Computed values

Within r²SCAN, Y5AlSe4 (I4/m) is found to have an enthalpy of formation of -1.7 eV per atom.

Within r²SCAN+U, Ba2CoF6 (Cmce) is found to have a magnetic moment per atom of 0.3 μB/atom.

Within r²SCAN with HSE06 band edges, VZr on amorphous ZrO2 (remark: a learned potential made the glass; doubtful) is found to have a p-SBH of 4.16 eV.

C12H16AuNS (P-1) was studied in r²SCAN+rVV10, where its C 2p PDOS per atom integrated over occupied states equals 2.9, its occupied C 2p band centre relative to the VBM equals -5.23 eV, its S 3p PDOS per atom integrated over occupied states equals 4.4 and its occupied S 3p band centre relative to the VBM equals -2.44 eV.

F substituting for N (F_N) in Hf3NZr6 (Cmc21) (1 in 4) was studied in rev-vdW-DF2 (remark: doubtful: it includes the strain energy of another functional's geometry), where its substitutional energy equals 0.5 eV.

Within r²SCAN, strontium hexafluoroarsenate (I-42d) is found to have an average on-site force constant of Sr of 117 N/m, an average on-site force constant of As of 849 N/m and an average on-site force constant of F of 188 N/m.

Within r²SCAN+rVV10, C11H10CuN4O5 (P-1) is found to have an atomic volume of 9 Å3/atom.

CuZnGa2 (Cmcm) was studied in DFT-LDA (remark: doubtful: it includes the strain energy of another functional's geometry), where its enthalpy of formation equals 0.0 eV per atom.

La2OPt2Y2 (I4/mmm) was studied in DFT-LDA, where its atomic volume equals 22 Å3/atom.

Within r²SCAN, Cr2H6KO14Sc3 (R-3m) is found to have a minimum oxygen–hydrogen bond distance d_min of 0.97 Å, a minimum chromium–oxygen bond distance d_min of 1.62 Å, a minimum scandium–oxygen bond distance d_min of 2.09 Å and a minimum potassium–oxygen bond distance d_min of 2.93 Å.

ScTi2Al3 (Imma) was studied in r²SCAN, where its average on-site plus induced spin moment μs per Sc equals 0.29 μB.

Ag2CdSiSeS3 (Cm) was studied in r²SCAN, where its modulus of rigidity equals 16 GPa and its elastic modulus equals 45 GPa.

Within r²SCAN+U+rVV10, CuPd2Br6 (C2/c) is found to have a calculated lowest direct bandgap of 0.33 eV.

Within r²SCAN, Ca2CuPt2 (Immm) is found to have a modulus of rigidity of 38 GPa and an elastic modulus of 100 GPa.

Within r²SCAN, Au4Ge3Sr2Zn (P-4m2) is found to have a density of states at the Fermi level with spin-orbit coupling of 0.42 per eV per atom.

Within HSE, Dy2ErLi3Se6 (C2/m) (remark: 4f levels left out) is found to have a calculated electronic band gap of 2.4 eV.

Within r²SCAN, Na2PuS4Sc (P2/m) is found to have a mean Bader effective charge QB of Na of 0.87 e, a mean Bader effective charge QB of Sc of 1.89 e, a mean Bader effective charge QB of Pu of 1.81 e and a mean Bader effective charge QB of S of -1.36 e.

Cd3SeTe2 (Cc) was studied in r²SCAN+rVV10, where its bulk modulus equals 46 GPa.

Within r²SCAN with HSE06 band edges, Te substituting for Bi (Te_Bi) in BiGaPt2Zr2 (I-42d) (in the growth that favours it most) (remark: further charges may be stable) is found to have a defect formation enthalpy with the Fermi energy at midgap of 0.34 eV.

Within rVV10, Hf3S3Se2Te (R3) (remark: without LO-TO splitting) is found to have a highest phonon wavenumber at q = 0 (without LO–TO splitting) of 282 1/cm.

Within r²SCAN+rVV10, FePt(001)/BeS(110) is found to have a shortest distance across the interface of 2.26 Å and an interface dipole potential step ΔV of -0.0354 eV.

Ba3ClInS4 (I4/mcm) (on the r2SCAN+rVV10 structure) was studied in B3LYP, where its calculated electronic band gap equals 4.2 eV.

Within r²SCAN, CaIn4LaRh2 (Amm2) is found to have a 11 component of the elastic stiffness tensor in Voigt notation of 101 GPa, a 12 component of the elastic stiffness tensor in Voigt notation of 79.5 GPa, a 13 component of the elastic stiffness tensor in Voigt notation of 57.6 GPa, a 22 component of the elastic stiffness tensor in Voigt notation of 118 GPa, a 23 component of the elastic stiffness tensor in Voigt notation of 50.9 GPa and a 33 component of the elastic stiffness tensor in Voigt notation of 110 GPa.

RhSr6Zn2 (P21/c) was studied in r²SCAN, where its magnetic moment per atom equals 0.0 μB/atom.